{"compound": "Dy5Bi3", "space_group": "Pnma", "method": "r²SCAN+rVV10", "remark": "4f levels left out", "E above hull [meV/atom]": 0.0, "density of states at the Fermi level [per eV per atom]": 0.68, "unrenormalised electronic heat capacity coefficient [mJ/(mol K²)]": 12.80, "ρ [g/cm3]": 10.41, "formation energy E_f calculated with spin–orbit coupling (SOC) [eV per atom]": -0.854}